Simulation summary

* BeSc2Si3 [Fmmm]: r2SCAN meta-GGA product of λ and the phonons' mean square energy 209 meV², logarithmic mean energy of the phonons that couple in r2SCAN, with any correction for spin-orbit coupling 30.0 meV